Simulation summary

formula & symmetry & theory & result \\
\hline
GaLuO$_{3}$ & #44 & DFT (PBE) & unit cell volume 231.4 Å³; number of atoms in the cell 20 \\
MgYCuP2 & P3m1 & vdW-DF2 & unit cell volume 101.3 Å³; number of atoms in the cell 5 \\
hexagonal cadmium telluride & - & PBE+D3(BJ) & unit cell volume 140.1 Å³; number of formula units Z 2 \\
SSeSnSr & #119 & vdW-DF3-opt2 & unit cell volume 438.2 Å³; number of atoms in the cell 16 \\
cubic Sn$_{3}$Y & - & PET-OMAD-S (machine-learned potential) & unit cell volume (Z = 1) 100.3 Å³; volume per atom 25.07 Å³ \\
Sr3Cu2Zn4 & P-6m2 & DFT (r2SCAN) & unit cell volume (18 atoms) 436.0 Å³ \\
C7H12O6 & P21 & r²SCAN+rVV10 & unit cell volume (50 atoms) 404.5 Å³ \\
AlGa$_{2}$PSb$_{2}$ & #44 & PET-OMat-S (machine-learned potential) & unit cell volume (Z = 2) 320.7 Å³ \\
In2GaAlO6 & P-6m2 & DFT (PBE) & unit cell volume 116.1 Å³; number of formula units Z 1 \\
TiAg4 & Immm & EAM (force field) & unit cell volume 173.2 Å³; number of atoms in the cell 10 \\
MgZn2Te3 & P-3m1 & DFT (PBEsol) & unit cell volume (Z = 2) 284.8 Å³ \\
CsAsH & P-1 & r²SCAN+D4 & unit cell volume (Z = 2) 172.5 Å³ \\
CoNi$_{6}$Zr & #123 & DFT (PBEsol) & unit cell volume 92.46 Å³; number of atoms in the cell 8 \\
pyrochlore calcium pyroantimonate & - & hybrid DFT (HSE06) & unit cell volume (88 atoms) 1104 Å³ \\
CsCl-type LaZn & #221 & DFT (PBEsol) & unit cell volume 50.13 Å³; number of atoms in the cell 2 \\
CoNi$_{3}$Si$_{4}$V$_{4}$ & #25 & hybrid DFT (HSE06) & unit cell volume 158.6 Å³; number of atoms in the cell 12 \\
chlorine difluoride & #2 & r²SCAN+rVV10 & unit cell volume 289.8 Å³; number of atoms in the cell 18 \\
AuBi$_{2}$Cs$_{3}$Rb$_{2}$ & #166 & DFT (r2SCAN) & unit cell volume (hexagonal axes) 1090 Å³; number of atoms in the cell 24 \\
Cl$_{6}$Fr$_{2}$Ta & #225 & DFT (PBEsol) & unit cell volume 1119 Å³; number of formula units Z 4 \\
Ni$_{3}$Pt$_{7}$ & #12 & DFT (r2SCAN) & unit cell volume 282.0 Å³; number of atoms in the cell 20 \\
titanium orthosilicate & #65 & PBEsol+U & unit cell volume 110.2 Å³; number of formula units Z 2 \\
GeNa$_{2}$S$_{4}$Te & #82 & DFT (r2SCAN) & unit cell volume (16 atoms) 374.9 Å³; volume per atom 23.43 Å³ \\
GaInO$_{18}$P$_{6}$ & #1 & DFT (PBE) & unit cell volume 343.4 Å³; number of atoms in the cell 26; volume per atom 13.21 Å³ \\
CdHgMg$_{2}$SeTe$_{3}$ & #6 & BLYP+D3 & unit cell volume 264.1 Å³; number of formula units Z 1; volume per atom 33.01 Å³ \\